Calculated properties

cubic CuI(110)/tetragonal AlInAs2(100) [zincblende (110)] junction, fit 3 / r2SCAN+rVV10 (remark: this method missed its lab check) / valence band offset Ev(CuI) − Ev(AlInAs2): 0.89 eV / conduction band offset Ec(CuI) − Ec(AlInAs2): 1.30 eV
tetragonal Sm2O2Te(102)/PbFCl-type NdSF(001) junction / r2SCAN+rVV10 with HSE06 band edges (remark: 4f levels left out) / valence band offset Ev(Sm2O2Te) − Ev(NdSF): 1.51 eV / conduction band offset Ec(Sm2O2Te) − Ec(NdSF): 1.48 eV